First-principles data

WCoCu (Imm2) was studied in PET-OMat-S (machine-learned potential), where its conventional cell volume equals 76.03 Å³, its number of atoms in the cell equals 6 and its volume per atom equals 12.67 Å³. Tl4OF2 (C2/m) was studied in r2SCAN+rVV10, where its conventional cell volume (14 atoms) equals 301.0 Å³. ScVFeSi2 (C2/m) was studied in r2SCAN meta-GGA, where its conventional cell volume (Z = 4) equals 294.8 Å³. WMo3Se8 (P-6m2) was studied in DFT-LDA, where its volume of the unit cell equals 232.4 Å³, its number of formula units Z equals 1 and its volume per atom equals 19.37 Å³. Within r2SCAN meta-GGA, Ca6AlSnO2 (Fm-3m) is found to have a conventional cell volume (Z = 4) of 899.4 Å³. Li6Ir2Ga3 (R-3m) was studied in r2SCAN meta-GGA, where its volume of the conventional unit cell (hexagonal axes, 33 atoms) equals 451.4 Å³. Within DFT (PBEsol), Fe5Si (Cmmm) is found to have a unit cell volume of 127.7 Å³, a number of formula units Z of 2 and a volume per atom of 10.64 Å³. Within r2SCAN meta-GGA, Lu5Te7 (C2/m) is found to have a unit cell volume (Z = 2) of 732.2 Å³. Pd7In (I4/mmm) was studied in OFR2, where its unit cell volume (Z = 2) equals 242.1 Å³. Within PET-OMat-S (machine-learned potential), NbNi2Al3 (P4/mmm) is found to have a unit cell volume (6 atoms) of 81.55 Å³. Sc2O3 (R3m) was studied in DFT (PBE), where its unit cell volume (hexagonal axes, Z = 3) equals 187.7 Å³. TaMoS3Te (P3m1) was studied in rev-vdW-DF2, where its cell volume equals 123.9 Å³ and its number of formula units Z equals 1. Within r2SCAN meta-GGA, α-NaVO3 is found to have a cell volume V (40 atoms) of 554.0 Å³ and a volume per atom of 13.85 Å³. Within PET-OMat-S (machine-learned potential), BaPt4Ga (F-43m) is found to have a volume of the conventional unit cell (Z = 4) of 479.3 Å³. Within r2SCAN+rVV10, Bi2Po3 (R-3m) is found to have a unit cell volume (hexagonal axes) of 552.0 Å³ and a number of formula units Z of 3. MoSi2-type Au2Al was studied in HSE12, where its cell volume V (Z = 2) equals 98.21 Å³. Within DFT (PBE), Sc2Zr2Ni4Si7 (I4/mmm) is found to have a conventional cell volume of 861.0 Å³ and a number of atoms in the cell of 60. Within r2SCAN+U, PbCrSiO5 (P-1) is found to have a unit cell volume of 188.5 Å³, a number of formula units Z of 2 and a volume per atom of 11.78 Å³. Within SevenNet-0 (machine-learned potential), Pb3In2O6 (I4/mmm) is found to have a cell volume (22 atoms) of 366.9 Å³. Within DFT (PBEsol), Rb2NaRhI4Br2 (C2/m) is found to have a volume of the conventional unit cell (Z = 2) of 745.9 Å³. SrCaMgSbAs (Cmc2_1) was studied in r2SCAN+rVV10, where its conventional cell volume (20 atoms) equals 569.8 Å³. Within r2SCAN meta-GGA, Ni4SiB (Pnma) is found to have a volume of the unit cell (Z = 4) of 232.6 Å³ and a volume per atom of 9.690 Å³. Within r2SCAN meta-GGA, KIrTe2 (R-3m) is found to have a cell volume V (hexagonal axes, Z = 3) of 337.9 Å³ and a volume per atom of 28.16 Å³. La2RhIr3Sb4 (P-4m2) was studied in r2SCAN meta-GGA, where its cell volume equals 219.2 Å³, its number of formula units Z equals 1 and its volume per atom equals 21.92 Å³.